{"formula": "CrSnIrO6", "sg": "#102", "xc": "r2SCAN+U", "root-mean-square displacement of chromium along the c axis at 298 K [Å]": 0.049, "root-mean-square displacement of chromium perpendicular to the c axis at 298 K [Å]": 0.054, "root-mean-square displacement of tin along the c axis at 298 K [Å]": 0.048, "root-mean-square displacement of tin perpendicular to the c axis at 298 K [Å]": 0.055, "root-mean-square displacement of iridium along the c axis at 298 K [Å]": 0.042, "root-mean-square displacement of iridium perpendicular to the c axis at 298 K [Å]": 0.046}